Calculated properties

Crystal  Space group  Method  Result
rhombohedral Li2SbNbO6  R3, No. 146  PET-OMat-S (machine-learned potential)  unit cell volume (hexagonal axes, Z = 3) 325.1 Å³; volume per atom 10.84 Å³
monoclinic Pb5CdTe6  C2/m, No. 12  LAK  unit cell volume (Z = 2) 871.4 Å³
hexagonal ScIr6Si4  P-6m2, No. 187  DFT-r2SCAN  unit cell volume (11 atoms) 158.3 Å³
HgBi2  C2/c  r²SCAN+rVV10  unit cell volume (12 atoms) 374.6 Å³
orthorhombic Zn4SSeTe2  Pmm2, No. 25  MACE-MPA-0 (machine-learned potential)  unit cell volume 206.5 Å³; number of formula units Z 1
orthorhombic VSi  Cmmm, No. 65  DFT-PBEsol  unit cell volume (Z = 2) 50.45 Å³
wolframite-type ScTaO4  P2/c  SevenNet-l3i5+D3(BJ) (machine-learned potential)  unit cell volume (Z = 2) 141.3 Å³
hexagonal Sc5MgAl3  P6_3/mcm, No. 193  DFT-r2SCAN  unit cell volume (Z = 2) 377.3 Å³
trigonal BaHfRuO6  P312, No. 149  DFT-r2SCAN  unit cell volume (Z = 1) 141.1 Å³; volume per atom 15.68 Å³
monoclinic Al2Si2O7  C2/c, No. 15  rigid-ion Morse (force field)  unit cell volume 452.4 Å³; number of atoms in the cell 44
rhombohedral BiSb3Se2Te4  R3m, No. 160  PBE+D3(BJ)  unit cell volume (hexagonal axes) 903.4 Å³; number of atoms in the cell 30; volume per atom 30.11 Å³
Sr4Ag4TeS3Br4  I4mm  DFT-PBEsol  unit cell volume (32 atoms) 790.7 Å³
monoclinic Pt2SSe3  Pm, No. 6  r²SCAN+rVV10  unit cell volume 248.6 Å³; number of formula units Z 2
tetragonal AgBa2O4  I4/mmm, No. 139  DFT-r2SCAN  unit cell volume 226.0 Å³; number of formula units Z 2
triclinic BiSnCl5  P-1, No. 2  r²SCAN+rVV10  unit cell volume (Z = 2) 364.0 Å³; volume per atom 26.00 Å³
orthorhombic FrK3Se2  Pmc2_1, No. 26  r²SCAN+rVV10  unit cell volume 434.5 Å³; number of atoms in the cell 12